{"formula": "Ta2NiRuSn2", "sg": "I-42d", "xc": "r²SCAN", "mean force-constant self-term for Ta [N/m]": 212, "mean force-constant self-term for Ni [N/m]": 174, "mean force-constant self-term for Ru [N/m]": 283, "mean force-constant self-term for Sn [N/m]": 195}